Simulation summary

Formula; Method; Result
ZrB₁₂(110)/ScPtSb(110) interface; r2SCAN+rVV10; "shortest distance across 2.11 Å; interface dipole 1.06 eV"
Pb(110)/Te(10-10) interface; r2SCAN+rVV10; "shortest distance across 3.00 Å; interface dipole -0.684 eV"
ZnGa₂O₄(100)/ZnRh₂O₄(100) interface; r2SCAN+rVV10; "shortest distance across 1.97 Å; interface dipole 0.453 eV"
RuO₂(100)/CsPbCl₃(110) interface; r2SCAN+rVV10; "shortest distance across 2.25 Å; interface dipole 0.521 eV"
MnAl(001)/InP(100) interface; r2SCAN+rVV10; "shortest distance across 2.34 Å; interface dipole -0.29 eV"
I4/m Nb4N5(001) on Fm-3m ScN(100); r2SCAN+rVV10; "shortest distance across 2.16 Å; interface dipole -0.15 eV"
TiIr₃(100)/GaSb(100) interface; r2SCAN+rVV10; "shortest distance across 2.49 Å; interface dipole 0.72 eV"
CuAl(11-2)/LaAsTe(101) interface; r2SCAN+rVV10; shortest distance across 2.44 Å
Be(0001)/Ag₂SO₄(001) interface; r2SCAN+rVV10; "shortest distance across 1.66 Å; interface dipole 0.434 eV"
Ru₂Si(001)/tetragonal PbTiO₃(100) interface; r2SCAN+rVV10; "shortest distance across 1.77 Å; interface dipole 0.764 eV"
TaC(100)/InSb(110) interface; r2SCAN+rVV10; "shortest distance across 2.66 Å; interface dipole -0.74 eV"
Mg(10-10)/GaF₃(01-12) interface; r2SCAN+rVV10; "shortest distance across 1.97 Å; interface dipole -2.07 eV"
Nb₄O₅(201)/TlInS₂(0001) interface; r2SCAN+rVV10; shortest distance across 2.80 Å
Ni₃Sn₄(001)/In₄Se₃(010) interface; r2SCAN+rVV10; "shortest distance across 2.32 Å; interface dipole -0.35 eV"
cubic C(111)/InGaO₃(0001) interface; r2SCAN+rVV10; shortest distance across 1.39 Å
MoN(10-10)/HoS(100) interface; r2SCAN+rVV10; "shortest distance across 2.35 Å; contact potential 2.49 eV"
Fe₂B(211)/Si(110) interface; r2SCAN+rVV10; "shortest distance across 2.08 Å; interface dipole -0.16 eV"
Li(111)/CuS(0001) interface, fit 2; r2SCAN+rVV10; shortest distance across 2.26 Å
Sb₂Te(0001)/Sr₃GaN₃(0001) interface; r2SCAN+rVV10; "shortest distance across 2.84 Å; interface dipole 1.02 eV"
Fm-3m Rh(110) on P63mc AlN(11-20); r2SCAN+rVV10; "shortest distance across 2.06 Å; interface dipole 0.105 eV"
Pd₃Sn(111)/Ba₃SiO₅(110) interface; r2SCAN+rVV10; "shortest distance across 2.13 Å; interface dipole 2.35 eV"
cubic C(111)/CaPtF₆(12-32) interface; r2SCAN+rVV10; shortest distance across 1.39 Å
MgGeP₂(001)/SrO(100) interface; r2SCAN+rVV10; shortest distance across 1.71 Å
GaAs(100)/cubic C(100) interface; r2SCAN+rVV10; shortest distance across 1.99 Å
NiS(02-21)/AlP(110) interface; r2SCAN+rVV10; "shortest distance across 2.17 Å; interface dipole 0.523 eV"
PtGe(001)/AlAs(100) interface; r2SCAN+rVV10; "shortest distance across 2.40 Å; interface dipole 0.07 eV"
Pn-3m Cu2O(110) on Fd-3m C(111), fit 2; r2SCAN+rVV10; shortest distance across 1.45 Å
NbP(001)/BaAgSb(10-10) interface; r2SCAN+rVV10; shortest distance across 2.76 Å
P4/nmm LaOBr(001) on Fd-3m ZnCr2O4(100); r2SCAN+rVV10; "shortest distance across 2.42 Å; interface dipole -0.106 eV"
CuAu₃(110)/KNO₃(11-20) interface; r2SCAN+rVV10; "shortest distance across 2.04 Å; interface dipole 1.26 eV"
C2/m TaAs2(10-1) on P-3m1 BaMg2Bi2(0001); r2SCAN+rVV10; shortest distance across 2.60 Å
Fm-3m Ag(111) on C2/c ZnSiO3(100); r2SCAN+rVV10; "shortest distance across 2.47 Å; interface dipole -0.118 eV"